Simulation summary

[r2SCAN+rVV10] P63/mmc Nb4AlC3(0001) on Fm-3m MnSe(100): shortest nearest-neighbor distance across the interface = 2.73 angstrom, interfacial dipole = 1.18 eV
[r2SCAN+rVV10 with HSE06 band edges] monoclinic Cu₂SiS₃(010)/half-Heusler NbFeSb(110) heterojunction: VBO (Cu₂SiS₃ − NbFeSb) = -0.33 eV, CBO (Cu₂SiS₃ − NbFeSb) = 0.92 eV
[r²SCAN] cubic TiRuFeGe(110) (#216), thickness t = 8.3 Å: vertical distance between the film's topmost and bottommost nuclei = 6.456 angstrom
[HSE] rhombohedral NaBiSeTe (#160): E_f = -0.69 eV per atom
[r²SCAN] tetragonal V₂CrFe (#123): mean V spin magnetic moment including the spin polarization it induces = 1.62 μB, mean Cr spin magnetic moment including the spin polarization it induces = 1.78 μB, mean Fe spin magnetic moment including the spin polarization it induces = 2.03 μB
[r²SCAN] monoclinic Fe₃Ga₄(111̄) (#12), outermost layer half a plane of Fe, subsurface FeGa: electron work function = 4.10 eV
[HSE] rhombohedral MgZr(BO₃)₂ (#148): calculated bandgap energy = 6.07 eV
[r²SCAN] rhombohedral HfNb₃O₆ (#148): C15 = -17.3 GPa